{"compound": "trigonal Te4As3PI4", "space_group": "No. 156", "system": "uniaxial ε_[1-100] = +2.4%, ε_⊥ = 0", "method": "r2SCAN+D3(BJ)", "lowest zone-center optical phonon frequency (negative if imaginary) [cm-1]": 53.87}
{"compound": "distrontium silicide (100) [Pnma]/4H silicon carbide (10-10) junction", "method": "r2SCAN+rVV10", "W_sep [J m⁻²]": 1.74, "d_min (film–substrate) [Å]": 2.52, "interface dipole Δ [eV]": -2.97}
{"compound": "Ca4PtO6", "space_group": "R-3c", "system": "holes", "method": "HSE06 with spin–orbit coupling", "remark": "The holes are so heavy that they may hop rather than move in bands, which the calculation assumes", "Seebeck coefficient α for a doping density of 1e+18/cm³ at 300 K [μV/K]": 778, "Seebeck coefficient α for a doping density of 1e+19/cm³ at 300 K [μV/K]": 579, "Seebeck coefficient α for a doping density of 1e+20/cm³ at 300 K [μV/K]": 380, "Seebeck coefficient α for a doping density of 1e+21/cm³ at 300 K [μV/K]": 177}
{"compound": "monoclinic PdAg2BaF6", "space_group": "No. 12", "system": "O_F defect, on the 8j site with fractional coordinates 0.08, 0.26, 0.37", "method": "r2SCAN with HSE06 band edges", "ZPL (h⁺ capture at q = -1) [eV]": 1.78}